First-principles data

pyrochlore Dy₂Sn₂O₇ / r2SCAN0 / V/N: 12.5 Å^3/atom
TaCu (Pmmn) / r²SCAN / absorptive part of the interband relative permittivity at 0.5 eV: 21 / absorptive part of the interband relative permittivity at 0.75 eV: 26 / absorptive part of the interband relative permittivity at 1 eV: 30 / absorptive part of the interband relative permittivity at 1.25 eV: 25 / absorptive part of the interband relative permittivity at 1.5 eV: 27 / absorptive part of the interband relative permittivity at 2 eV: 25
β-Al0.5In0.25Ga1.25O3/β-AlIn0.25Ga0.75O3 on β-Al0.5In0.25Ga1.25O3(001) / a dielectric-dependent hybrid+SOC / conduction band discontinuity ΔE_c (positive if higher in β-AlIn₀.₂₅Ga₀.₇₅O₃): 0.336 eV / computed band gap of β-Al₀.₅In₀.₂₅Ga₁.₂₅O₃: 5.105 eV / computed band gap of β-AlIn₀.₂₅Ga₀.₇₅O₃: 5.646 eV
HfSeS/PtTeSe van der Waals heterostructure / r2SCAN+rVV10 / E_b: 14.3 meV/Å² / interface spacing: 3.34 Å / interfacial dipole: -0.0210 eV
YRuAl (Pnma, no. 62) / r²SCAN (remark: metallic, and in good metals electrons carry most of the heat) / Pugh's ratio B/G: 3.10 / longitudinal wave speed c_L: 5.10 km s⁻¹ / shear-wave speed c_s: 2.42 km s⁻¹ / average sound speed v_avg: 2.72 km s⁻¹ / characteristic Debye temperature Θ: 304 K / minimum lattice contribution to the thermal conductivity: 0.78 W m-1 K-1
ordered Ba₀.₅Sr₀.₅AgAs (P3̄m1, no. 164) / HSE06+SOC / S_a (undoped, 300 K): -177 μV K⁻¹ / S_a (undoped, 600 K): 114 μV K⁻¹ / S_a (undoped, 900 K): 114 μV K⁻¹ / intrinsic S_cc(300 K): -355 μV K⁻¹ / intrinsic S_cc(600 K): 263 μV K⁻¹ / intrinsic S_cc(900 K): 252 μV K⁻¹
HfCoSi(100) slab (I4/mmm, no. 139), thickness t = 9.2 Å / MACE-MPA-0 (machine-learned potential) / γ_surf: 2.33 J/m^2
C15 MgZn2 (Fd-3m) / r²SCAN / minimum Zn–Zn interatomic distance: 2.57 Å / d_NN(Mg–Zn): 3.02 Å
TbPdGa₂ (Cmcm, no. 63) / r²SCAN / reflectivity for light of wavelength 450 nm: 48 % / reflectivity for light of wavelength 550 nm: 52 % / reflectivity for light of wavelength 633 nm: 53 % / reflectivity for light of wavelength 650 nm: 53 %
Ag0.367Cu0.633AlO2 (R-3m), random alloy / r²SCAN / heat of mixing: 12.6 meV atom⁻¹ / regular solution parameter Ω: 0.217 eV per shared site / density ρ: 5.60 g/cm³ / excess volume relative to Vegard's law: -0.1 %
TiHf₂B₆ (P6/mmm, no. 191) / PET-OMat-S (machine-learned potential) / bulk elastic modulus: 241 GPa
Ba(IO₃)₂ (C2/c, no. 15), electrons as charge carriers / r2SCAN+SOC / Seebeck coefficient at 900 K and a carrier concentration of 1e+18 cm⁻³: -724 μV K⁻¹ / Seebeck coefficient at 900 K and a carrier concentration of 1e+19 cm⁻³: -526 μV K⁻¹ / Seebeck coefficient at 900 K and a carrier concentration of 1e+20 cm⁻³: -328 μV K⁻¹ / Seebeck coefficient at 900 K and a carrier concentration of 1e+21 cm⁻³: -132 μV K⁻¹
tetragonal hafnium oxide (100)/orthorhombic RbO(001) interface / r2SCAN+rVV10 / separation work: 0.236 J/m^2 / minimum interfacial distance: 2.92 Å / interfacial dipole: 0.450 eV
Tl₃InO₆ (R3̄, no. 148) / r²SCAN / energy above the hull (EAH): 19 meV atom⁻¹ / cohesive energy (E_coh): 3.60 eV/atom / density ρ: 9.47 g/cm³ / SOC-corrected formation energy: -1.001 eV/atom
C16H12N8PdPtS4 (C2/m) / r2SCAN+rVV10 / VB1–VB2 splitting: 0.42 eV
CsAlCl4 (Pnma), (100) surface, 5.8 Å film / r2SCAN+rVV10 / surface IP: 7.78 eV
NbNi₁₂Ga₃ (P4/mmm, no. 123) / r²SCAN / D(E_F): 0.49 per eV per atom
C₆H₁₆ClIN₂Zn (C2/c, no. 15), at 3 gigapascals / r2SCAN+D4 / computed band gap: 5.25 eV
CsAuC2 (P4/mmm) / TM / formation energy per atom: 0.26 eV/atom
germanium-tellurium-selenium glass (23 at.% Ge, 44 at.% Te and 33 at.% Se) / r2SCAN+rVV10 (remark: a learned potential made the glass) / harmonic heat capacity at 500 K: 0.248 kJ/(kg K) / harmonic heat capacity at 600 K: 0.249 kJ/(kg K)
calcium(111) on aluminum nitride (101̄0) (wurtzite type) / r2SCAN+rVV10 / equilibrium interface separation d_eq: 2.02 Å
MnNi2Sb (P4/mmm), on the lattice of MnNi2As / r²SCAN / net magnetization: 0.00 Bohr magnetons per atom; vs measured: unstrained MnNi2Sb (Fm-3m): saturation moment per atom = 0.825 μB
La₂Au₃AgAl₄ (C222, no. 21), Sn_{Al} (site 2 of 3), substituted fraction x = 1/12 / BEEF-vdW (remark: doubtful: it includes the strain energy of another functional's geometry) / substitution energy: 0.40 eV
AmCu₂ (P6/mmm, no. 191) / r²SCAN / plasma energy: 3.40 eV / square root of the mean-square Fermi velocity: 3.85 ×10⁵ m/s / product of electrical resistivity ρ and carrier mean free path λ: 17.4 ×10⁻¹⁶ Ω m² / ω_p,min: 2.68 eV / largest principal value of ω_p: 3.71 eV / resistivity scaling figure of merit ρλ for the best axis: 15.0 ×10⁻¹⁶ Ω m²
Ti₂BN(001) slab (Cmcm, no. 63), top layer Ti₂BN, then Ti₂BN / r²SCAN / Δz of surface B (positive away from the slab center): -0.04 Å / Δz of surface N (positive away from the slab center): -0.09 Å
ScAl3 (P63/mmc) / r²SCAN / C11: 136 GPa / C12: 48.8 GPa / C13: 71.4 GPa / C33: 150 GPa / C44: 81.4 GPa
SrMgSF₂ (P4mm, no. 99) / r²SCAN / wavenumber ν̃ of the most intense IR line: 299 cm-1 / I_IR of the strongest band: 359 km/mol / ΣI_IR: 1573 km/mol / highest polar longitudinal optical phonon frequency: 462 cm-1
ScNi4Ga (F-43m) / r²SCAN / ⟨V_Bader⟩(Sc): 10.0 Å3 / ⟨V_Bader⟩(Ni): 12.7 Å3 / ⟨V_Bader⟩(Ga): 14.6 Å3
Pb5S2SeTe2 (I4mm) / r²SCAN / computed band gap: 0.78 eV
Ca₂Ni₄SnAs₃ (P4̄m2, no. 115) / r²SCAN / DOS-weighted average of E − E_F over occupied As 4s states: -11.80 eV / number of 4p electrons per arsenic atom in filled states: 4.1 / DOS-weighted average of E − E_F over occupied As 4p states: -4.08 eV
Na₃FeO₃ (Cc, no. 9) / r2SCAN+U / d_NN(Fe–O): 1.85 Å / d_NN(Na–O): 2.22 Å
SrBeI4 (P21/m) / r2SCAN+rVV10 / d_NN(Be–I): 2.37 Å / d_NN(Sr–I): 3.21 Å